Crystal & Space group & Method & Calculated band gap [eV] \\
\hline
TiW2Si3O14 & C2 & HSE06 hybrid DFT & 4.63 \\
SrCu2GeSe4 & Ama2 & HSE06 hybrid DFT & 1.71 \\